MnFe2Pt in No. 166 by DFT-HSE06 (remark: not the ground state) => volume of the conventional unit cell (hexagonal axes) 173.6 Å³, number of formula units Z 3
Ca2MgN2 in No. 139 by DFT-r2SCAN => volume of the conventional unit cell 169.3 Å³, number of formula units Z 2, volume per atom 16.93 Å³
Ta2MoO6 in No. 162 by vdW-DF2 => volume of the conventional unit cell (9 atoms) 113.0 Å³, volume per atom 12.55 Å³
Y2Co3Al in No. 194 by DFT-r2SCAN => volume of the conventional unit cell (12 atoms) 201.1 Å³